DFT results

With r2SCAN+rVV10, we obtain for CH3NH3F [R3m] a single-axis rms displacement u$_{rms}$ (C, 298 K) of 0.212 Å, a single-axis rms displacement u$_{rms}$ (H, 298 K) of 0.250 Å, a single-axis rms displacement u$_{rms}$ (N, 298 K) of 0.169 Å and a single-axis rms displacement u$_{rms}$ (F, 298 K) of 0.182 Å. With vdW-DF3-opt1, we obtain for spinel ZnGa2O4 [Fd-3m] (-0.8% uniaxial strain along [001]) (remark: doubtful) a directional harmonic mean hole mass ⟨1/m$_h$*⟩⁻¹ of 1.646 mₑ. With HSE06, we obtain for the F$_{Te}$ defect in YCuTe$_2$ [P3m1] (site 1b at 1/3 2/3 0.75) a donor level (+1/0) above E$_v$ of 1.10 eV and a donor level (+1/0) below E$_c$ of 0.03 eV. Calculations on Li$_3$SbSe$_3$ [R3c] with r2SCAN yield an E_above_hull of 13 meV per atom, an atomisation energy per atom of 3.13 eV/atom, a volumetric mass density of 3.91 g/cm³ and a ΔH$_f$ (incl. SOC) of -1.007 eV/atom. Calculations on Mg$_2$Hg$_4$Te$_3$Se$_3$ [P1] with r2SCAN yield an average electron effective mass of 0.05 mₑ. Calculations on Y2HfO5 [Cmcm] with Boltzmann equation in r2SCAN yield a fraction of the phonon thermal conductivity carried by interband tunneling at 300 K (r2SCAN BTE) of 3.35 %, a lattice thermal conductivity anisotropy ratio κ$_{max}$/κ$_{min}$ at 300 K (BTE, r2SCAN) of 1.60, a minimum principal component of κ$_{ph}$(300 K) from the BTE at the r²SCAN level of 7.32 W/(m K), an average phonon broadening relative to mode frequency at 300 K from the BTE with the r2SCAN functional of 1.69 % and a mean κ$_{lat}$ at T = 300 K obtained by solving the phonon Boltzmann equation with r2SCAN force constants of 10.11 W/(m K). With r2SCAN, we obtain for 2H delafossite AgAlO$_2$ a wavenumber of the lowest-lying optical phonon at the Brillouin zone centre (negative if imaginary) of 47.58 cm-1, a lattice thermal conductivity (κ$_{xx}$ + κ$_{yy}$ + κ$_{zz}$)/3 at 300 K of 42.10 W/(m K), a lattice thermal conductivity perpendicular to the c axis at 300 K of 44.87 W/(m K) and a lattice thermal conductivity (κ$_{xx}$ + κ$_{yy}$ + κ$_{zz}$)/3 at 300 K with one isotope per element of 42.62 W/(m K). With r2SCAN, we obtain for GaSb$_2$O$_6$ [P4$_2$/mnm] an electron occupation of the 5p subshell per antimony atom of 1.1, an occupied Sb 5p band centre relative to E$_F$ of -8.02 eV, an electron occupation of the 2p subshell per oxygen atom of 4.8 and an occupied O 2p band centre relative to E$_F$ of -6.09 eV. With r2SCAN, we obtain for Rh$_3$Sb$_2$Te$_2$ [P2$_1$/c] a zz component of the Sb electric-field-gradient tensor in its principal axis system of 26.8 ×10²¹ V/m², a Sb quadrupolar asymmetry parameter η$_Q$ of 0.22, a magnitude of C$_Q$(Sb) of 351 MHz, a highest NQR transition frequency for Sb of 104 MHz, a zz component of the Te electric-field-gradient tensor in its principal axis system of -14.1 ×10²¹ V/m² and a Te quadrupolar asymmetry parameter η$_Q$ of 0.09. Calculations on YAgSSe [R$\bar{3}$m] with r2SCAN yield a total (electronic + ionic) dielectric constant of 20. With r2SCAN+rVV10 shifted to the HSE06 gap, we obtain for CsRbHfCl6 [P-31c] a refractive index for 589 nm light polarised normal to the c axis of 1.68 and a refractive index n$_c$ at 589 nm of 1.66. Calculations on electrons in C14H8Ag2N8 [P-1] with r2SCAN with spin–orbit coupling yield a largest ratio of power factor to scattering time at 300 K of 5.5 ×10¹⁰ W/(m K² s), a largest ratio of power factor to scattering time at 600 K of 11 ×10¹⁰ W/(m K² s) and a largest ratio of power factor to scattering time at 900 K of 12 ×10¹⁰ W/(m K² s). Calculations on K$_2$Pu$_2$HfTe$_6$ [C2/m] with r2SCAN+rVV10 yield a NN Hf–Te separation of 2.91 Å, a NN Pu–Te separation of 3.13 Å and a NN K–Te separation of 3.47 Å. Calculations on antiperovskite La$_3$InO (spin-orbit: if heavy) with r2SCAN with the coupling to phonons yield a γ (r2SCAN, with SOC correction if any) of 7.89 mJ/(mol K²). With PBEsol, we obtain for Y$_4$ZnPdAu$_2$Al$_8$ [Cm] (+3% uniaxial strain along [001]) a N(E) within ~0.4 eV of E$_F$ of 0.381 states/eV per atom, an energy difference ΔE with respect to the unstrained lattice of 7.501 meV per atom and a stress along the uniaxial loading direction (positive for tension) of 4.170 GPa. Calculations on MgHg2Cd2Te5 [I-4m2] with r2SCAN with spin–orbit coupling (remark: The undoped crystal's own electrons and holes change the coefficient by 10 μV/K or more up to 10¹⁸ per cm³ at 600 K and up to 10¹⁹ at 900 K, and the second set's often at heavier doping and lower temperature too. Those values, of which some even have their sign reversed, hang on the gap, and on giving electrons and holes the same relaxation time. r2SCAN usually makes a gap too narrow. HSE06 gives these bands a gap of 0.77 eV) yield a S$_{undoped}$(300 K) with DOS scattering of -764 uV/K, a S$_{undoped}$(600 K) with DOS scattering of -372 uV/K and a S$_{undoped}$(900 K) with DOS scattering of -243 uV/K. With r2SCAN with spin–orbit coupling, we obtain for CsMgP [P4/nmm] a hole-band spin splitting of 0.00 meV, a valence-band spin-splitting constant of 0.00 eV Å, a spin splitting of the conduction band of 0.00 meV and a spin-splitting strength α in the conduction band of 0.00 eV Å. With r2SCAN, we obtain for SrGeO3 [P21/c] a zz component of the Sr electric-field-gradient tensor in its principal axis system of 5.19 ×10²¹ V/m², a Sr quadrupolar asymmetry parameter η$_Q$ of 0.80, a magnitude of C$_Q$(Sr) of 38.3 MHz, a highest NQR transition frequency for Sr of 6.04 MHz, a zz component of the Ge electric-field-gradient tensor in its principal axis system of 15.5 ×10²¹ V/m² and a Ge quadrupolar asymmetry parameter η$_Q$ of 0.76. With r2SCAN+U, we obtain for a (010)-oriented surface of BiCoO(AsO$_4$) [P$\bar{1}$] (top layer half a plane of O, then Co) an on-site magnetic moment μ of the outermost Co atoms of 2.45 μB. Calculations on K2NaUBr8 [P2/m] with r2SCAN+U yield a 300 K effective density of valence-band states N$_V$ of 7e+20 cm⁻³, an energy offset ΔE to the next same-spin valence band of 0.09 eV and an energy distance to the opposite-spin VBM of 0.01 eV. Calculations on P6/mmm TaB2(0001) on P63/mmc Ta2GaC(0001) with r2SCAN+rVV10 yield an interface separation energy of 6.74 J/m2, a shortest interatomic distance across the interface of 3.01 Å and a work function of the film minus that of the substrate of -0.174 eV. With r2SCAN with spin–orbit coupling, we obtain for electrons in Zn4InGaO7 [P63/mmc] a Seebeck coefficient (1e+18 cm⁻³ doping, 600 K) of -381 uV/K and a Seebeck coefficient (1e+19 cm⁻³ doping, 600 K) of -183 uV/K. With r2SCAN+rVV10, we obtain for SrCaMnSe$_3$ [Cmcm] an E_above_hull of 58 meV per atom, an atomisation energy per atom of 4.45 eV/atom and a volumetric mass density of 4.45 g/cm³. With LDA, we obtain for Li$_2$GeI$_4$ [I4/mmm] an average electron effective mass of 0.14 mₑ. Calculations on RhIr$_2$ [P$\bar{3}$m1] with r2SCAN yield an average volume per atom of 14 Å3/atom. With HSE06, we obtain for Y$_3$O$_4$Br [P4/mmm] an E$_{form}$ of -3.4 eV/atom. Calculations on Mg$_{14}$ZnMnO$_{16}$ [Pmmm] with r2SCAN+U yield a zz component of the Zn electric-field-gradient tensor in its principal axis system of -2.28 ×10²¹ V/m², a Zn quadrupolar asymmetry parameter η$_Q$ of 0.64, a magnitude of C$_Q$(Zn) of 6.73 MHz, a highest NQR transition frequency for Zn of 1.89 MHz, a zz component of the Mn electric-field-gradient tensor in its principal axis system of -1.90 ×10²¹ V/m² and a Mn quadrupolar asymmetry parameter η$_Q$ of 0.09. Calculations on Ag$_6$SnTe$_4$ [Fmm2] with r2SCAN+rVV10 yield a square root of the a-axis mean-square displacement of Ag at 298 K of 0.169 Å, a root-mean-square displacement of silver atoms along b at 298 K of 0.190 Å, a square root of the c-axis mean-square displacement (MSD) of Ag at 298 K of 0.165 Å, a square root of the a-axis mean-square displacement of Sn at 298 K of 0.173 Å, a root-mean-square displacement of tin atoms along b at 298 K of 0.131 Å and a square root of the c-axis mean-square displacement (MSD) of Sn at 298 K of 0.184 Å. With r2SCAN, we obtain for Cu6InGe [Pmm2] an avg. Bader charge (Cu) of -0.04 e, an avg. Bader charge (In) of 0.36 e and an avg. Bader charge (Ge) of -0.10 e. Calculations on the Ti$_2$Cr$_2$CN$_3$ (11$\bar{2}$0) surface [R$\bar{3}$m] (7.4 Å film) with TASK (remark: doubtful) yield an E$_{vac}$ − E$_F$ of 3.6 eV. With r2SCAN+rVV10, we obtain for the CsSmCdTe$_3$ (010) surface [Cmcm] (remark: 4f levels left out) a surface electron affinity (semilocal DFT) of 1.30 eV and a VBM depth below vacuum (semi-local functional) of 2.93 eV. Calculations on La$_5$Pt$_6$ [Cmmm] with r2SCAN yield an avg. Bader charge (La) of 1.56 e and an avg. Bader charge (Pt) of -1.30 e.